First-principles data

We ran r2SCAN on half-Heusler ScNiSb in F-43m, #216 and found that its cell volume V is 224.4 Å³, its number of formula units Z is 4 and its volume per atom is 18.70 Å³.
When the Nb-Cu compound NbCu7 in Fm-3m, #225 is calculated with PBEsol, the cell volume V is 397.5 Å³ and the number of formula units Z is 4.
When zinc silicon arsenide in Pna2_1, #33 is calculated with r2SCAN, the cell volume V is 343.7 Å³, the number of atoms in the cell is 16 and the volume per atom is 21.48 Å³.
When strontium silver neptunium sulfide (Sr2Ag2NpS5) in C2/m, #12 is calculated with r2SCAN, the cell volume V is 474.0 Å³ and the number of atoms in the cell is 20.
We ran HSE06 on barium zirconium oxide (Ba4Zr4O11) in Amm2, #38 (remark: doubtful) and found that its cell volume V (Z = 2) is 589.9 Å³.
When Ni2SbTe2 in P6_3/mmc, #194 is calculated with r2SCAN+rVV10, the cell volume V (10 atoms) is 208.9 Å³ and the volume per atom is 20.89 Å³.
We ran r2SCAN+rVV10 on Li3MgGe in R3m and found that its cell volume V (hexagonal axes) is 252.4 Å³ and its number of formula units Z is 3.
When SrCaAg2Cu2Si4 in C222, #21 is calculated with mBEEF, the cell volume V is 362.4 Å³ and the number of formula units Z is 2.
We ran r2SCAN+U on Ga2VO4 in Imma and found that its cell volume V (28 atoms) is 292.3 Å³.
When Cs2CuF5 in P4/mmm is calculated with r2SCAN, the cell volume V (Z = 1) is 169.3 Å³.
We ran vdW-DF2 on Ge2Cd2STe3 in P4/mmm, #123 and found that its cell volume V is 240.4 Å³ and its number of formula units Z is 1.
When strontium indium nitride (Sr2InN) in Cmcm, #63 is calculated with r2SCAN+rVV10, the cell volume V is 410.1 Å³ and the number of atoms in the cell is 16.
When palladium tin arsenide (Pd8SnAs2) in P-1, #2 is calculated with PBEsol, the cell volume V (11 atoms) is 170.0 Å³ and the volume per atom is 15.45 Å³.
When Na2AgTlBr5Cl in P1 is calculated with PBEsol, the cell volume V is 281.9 Å³ and the number of formula units Z is 1.
We ran r2SCAN+rVV10 on YC2O4Br3 in C2/m, #12 and found that its cell volume V is 911.6 Å³, its number of formula units Z is 4 and its volume per atom is 22.79 Å³.
When wurtzite beryllium oxide is calculated with PBEsol, the cell volume V (4 atoms) is 27.55 Å³.
We ran r2SCAN on indium hafnium oxide (In2HfO5) in P2_1/c, #14 and found that its cell volume V is 804.5 Å³ and its number of formula units Z is 8.
We ran r2SCAN on the Pd-Hg compound PdHg2 in P-3m1, #164 and found that its cell volume V (Z = 1) is 59.10 Å³.
We ran r2SCAN on germanium disulfide in I-42d, #122 and found that its cell volume V (Z = 4) is 289.2 Å³.
We ran r2SCAN on the Mg-Zn compound Mg6Zn7 in R-3m, #166 and found that its cell volume V (hexagonal axes) is 670.0 Å³ and its number of atoms in the cell is 39.
We ran PET-MAD-S 1.6 (machine-learned potential) on ZnReN2 in P63/mmc (remark: doubtful: it relaxed to a cell whose proportions differ from the given one's by over 8%) and found that its cell volume V (8 atoms) is 77.70 Å³.
When scandium(III) selenide in Fddd, #70 is calculated with r2SCAN+rVV10, the cell volume V (Z = 16) is 1906 Å³ and the volume per atom is 23.83 Å³.
When TaMo2 in P4/mmm is calculated with r2SCAN+SOC, the cell volume V is 97.78 Å³, the number of atoms in the cell is 6 and the volume per atom is 16.30 Å³.
When TaMoS2Se2 in Pmc2_1, #26 is calculated with r2SCAN+rVV10, the cell volume V (12 atoms) is 243.8 Å³.
When strontium lanthanum tin nitride (SrLa2SnN4) in Cmcm, #63 is calculated with r2SCAN, the cell volume V (Z = 4) is 583.4 Å³.
When potassium copper telluride (KCuTe2) in P4_2/ncm, #138 is calculated with r2SCAN+rVV10, the cell volume V is 507.4 Å³, the number of atoms in the cell is 16 and the volume per atom is 31.71 Å³.
When the Li-Ba-Ag-Bi compound Li3Ba2AgBi4 in P-4m2, #115 is calculated with r2SCAN+rVV10, the cell volume V (Z = 1) is 278.3 Å³.
We ran PET-OMAD-S (machine-learned potential) on ditantalum nitride in I4_1/amd, #141 and found that its cell volume V (Z = 4) is 157.1 Å³.
When the La-Co-Pt compound La6Co2Pt in P-31m, #162 is calculated with r2SCAN+rVV10, the cell volume V is 289.6 Å³ and the number of atoms in the cell is 9.
When Mg8Ti2CO9 in R-3m is calculated with r2SCAN, the cell volume V (hexagonal axes) is 567.0 Å³ and the number of atoms in the cell is 60.
When delta-Pd2Al3 in P-3m1, #164 is calculated with HSE06, the cell volume V is 79.41 Å³ and the number of formula units Z is 1.
When the Pt-Zn compound PtZn in R-3m, #166 is calculated with PBEsol, the cell volume V (hexagonal axes, 6 atoms) is 86.01 Å³ and the volume per atom is 14.33 Å³.